First-principles data

Within r2SCAN+SOC, tetragonal TaPt₆Al intermetallic (P4/mmm, tetragonal) is found to have a cell volume (8 atoms) of 121.5 Å³.
Within PET-OMat-S (machine-learned potential), monoclinic Co₃Cu intermetallic (C2/m, monoclinic) is found to have a conventional cell volume (Z = 2) of 88.74 Å³.